Calculated properties

MACE-MPA-0 (machine-learned potential) gives AgAu4Sn [F-43m, No. 216] a cell volume (24 atoms) of 492.8 Å³.
Stillinger-Weber (force field) gives CdHg2SSe2 [Cmc21, No. 36] a unit cell volume of 647.3 Å³ and a number of atoms in the cell of 24.
r2SCAN+rVV10 gives Cs6VAs4 [P63mc, No. 186] a cell volume (22 atoms) of 898.3 Å³.
r²SCAN predicts that B1 InP has a cell volume of 165.9 Å³, a number of atoms in the cell of 8 and a volume per atom of 20.74 Å³.
r²SCAN predicts that RbBiIn2O6 [P63/m, No. 176] has a cell volume V (20 atoms) of 378.2 Å³.
PET-OMAD-S+D3(BJ) (machine-learned potential) gives Cu2GaAlS4 [I-4, No. 82] a cell volume (16 atoms) of 282.1 Å³.
r²SCAN gives TaW2 [Fd-3m, No. 227] a cell volume of 416.0 Å³ and a number of atoms in the cell of 24.
PET-OMat-S+D3(BJ) (machine-learned potential) predicts that CdHg3SeTe3 [Amm2, No. 38] has a unit-cell volume of 537.5 Å³, a number of formula units Z of 2 and a volume per atom of 33.59 Å³.
SevenNet-l3i5 (machine-learned potential) predicts that LaFe2Sn2 [I4/mmm] has a volume of the unit cell (10 atoms) of 218.8 Å³.
r²SCAN gives alpha-quartz-type BPO4 a cell volume of 172.4 Å³ and a number of atoms in the cell of 18.
HSE06+D3 gives ZnIn2Te4 [Fd-3m, No. 227] a cell volume V (56 atoms) of 1664 Å³ and a volume per atom of 29.71 Å³.
r2SCAN+rVV10 predicts that ErTeI [Pmmn, No. 59] has a unit cell volume of 222.0 Å³ and a number of atoms in the cell of 6.
PET-OMat-S (machine-learned potential) predicts that FeNiB8 [C2/m, No. 12] has a cell volume (20 atoms) of 151.0 Å³ and a volume per atom of 7.548 Å³.
GGA-PBEsol predicts that Sn2Cd2SSe3 [R3m] has a conventional cell volume (hexagonal axes) of 566.0 Å³ and a number of atoms in the cell of 24.
r²SCAN predicts that CdBeTe2 [P-4m2] has a unit-cell volume of 228.2 Å³ and a number of atoms in the cell of 8.
GGA-PBEsol predicts that Gd3Si7 [Cmmm, No. 65] has a conventional cell volume (20 atoms) of 370.7 Å³ and a volume per atom of 18.53 Å³.
r2SCAN+U predicts that Ca15Cu16MgO32 [I4/mmm, No. 139] has a unit cell volume (128 atoms) of 1482 Å³ and a volume per atom of 11.58 Å³.
revTPSS predicts that graphite (C) [P63/mmc, No. 194] (remark: it relaxed far from the starting structure) has a unit cell volume of 158.4 Å³ and a number of atoms in the cell of 4.
GGA-PBEsol predicts that InB4As5 [Imm2, No. 44] has a conventional cell volume of 315.2 Å³ and a number of atoms in the cell of 20.
GGA-PBEsol predicts that Zr2Ni7 [C2/m, No. 12] has a unit cell volume of 224.1 Å³ and a number of atoms in the cell of 18.
r²SCAN predicts that ordered Mg0.25Hg0.75S [I-42m, No. 121] has a volume of the conventional unit cell (16 atoms) of 401.1 Å³ and a volume per atom of 25.07 Å³.
r2SCAN+rVV10 predicts that SeBr2Cl2 [P2/c, No. 13] has a unit cell volume (10 atoms) of 288.9 Å³.
MACE-MPA-0 (machine-learned potential) gives MgRuSi2O6 [C2/m, No. 12] a volume of the unit cell (20 atoms) of 226.6 Å³.
SevenNet-0 (machine-learned potential) predicts that TaTiW2 [P2/m, No. 10] has a unit-cell volume of 66.52 Å³ and a number of formula units Z of 1.
r²SCAN predicts that Er2Ir2In [P4/mbm, No. 127] has a volume of the conventional unit cell of 207.2 Å³ and a number of formula units Z of 2.
rVV10 predicts that YRuZn4 [F-43m] has a cell volume of 385.7 Å³ and a number of formula units Z of 4.
r²SCAN gives Y2PtGe6 [Cmce, No. 64] a conventional cell volume (Z = 8) of 1428 Å³.
r2SCAN+D3 predicts that YB6 [Pm-3m, No. 221] has a cell volume of 67.69 Å³ and a number of formula units Z of 1.
r²SCAN predicts that PbGe2O6 [P-31m, No. 162] has a unit cell volume (9 atoms) of 97.11 Å³.
PET-OMat-S (machine-learned potential) predicts that galena (PbS) [Fm-3m] has a unit cell volume of 216.3 Å³ and a number of atoms in the cell of 8.
HSEsol predicts that Cs2NaSbBr6 [Fm-3m, No. 225] has a volume of the conventional unit cell (Z = 4) of 1427 Å³.
HISS gives NbV2 [Fd-3m, No. 227] a cell volume (Z = 8) of 352.8 Å³.